Computed values

According to PBE, HfMoSb4 in Cm, #8 has a magnetic moment of 0.00 μB/atom.